Simulation summary

Within DFT-HSE06, K3CuCl5 [Ibam] is found to have a calculated Eg^dir of 2.27 eV.

Within r2SCAN+rVV10, a MoP(10-11) (P-6m2)/Si3N4(10-10) (P6_3/m) junction is found to have a minimum distance across the interface d_min of 1.68 Å and an interfacial dipole energy of -0.764 eV.

Within r2SCAN + SOC, holes in Mg3Nb2O8 [Cmce] (remark: The holes are so heavy that they may hop rather than move in bands, which the calculation assumes) is found to have a Seebeck coefficient at 300 K and a carrier concentration of 1e+18 cm⁻³ of 733 μV/K, a Seebeck coefficient at 300 K and a carrier concentration of 1e+19 cm⁻³ of 534 μV/K, a Seebeck coefficient at 300 K and a carrier concentration of 1e+20 cm⁻³ of 337 μV/K and a Seebeck coefficient at 300 K and a carrier concentration of 1e+21 cm⁻³ of 150 μV/K.

Holes in NdIrSi3 [I4mm] was studied in DFT-HSE06, where its Seebeck coefficient at 900 K and a carrier concentration of 1e+18 cm⁻³ equals 8 μV/K, its Seebeck coefficient at 900 K and a carrier concentration of 1e+19 cm⁻³ equals 8 μV/K, its Seebeck coefficient at 900 K and a carrier concentration of 1e+20 cm⁻³ equals 8 μV/K and its Seebeck coefficient at 900 K and a carrier concentration of 1e+21 cm⁻³ equals 7 μV/K.

Sr3Sc2Si3O12 [Ia-3d] was studied in DFT-r2SCAN, where its calculated Eg^dir equals 4.30 eV.

Within r2SCANh, CaMg5Se6 [Cm] (remark: doubtful: it includes the strain energy of another functional's geometry) is found to have a ΔE_mix vs. F-43m MgSe and F-43m CaSe of 16.01 meV per atom.

Within DFT-r2SCAN, Pd7PbP2 [I4/mmm] (-2.4% biaxial strain in the (001) plane) is found to have a V/N of 16 A^3/atom.

NiIrTeO6 [P-31c] was studied in r2SCAN+U, where its O c-axis RMS displacement at 298 K equals 0.076 Å and its √⟨u_⊥c²⟩ of O at 298 K equals 0.073 Å.